According to r2SCAN, with independent particles, Ca2RuIrO6 in P21/c (gap: HSE06, wavelength: 248, period: 100, width: 30, height: 150) has a film refractive index at 248 nm of 2.06 and a thin-film extinction coefficient (k) at λ = 248 nm of 1.00.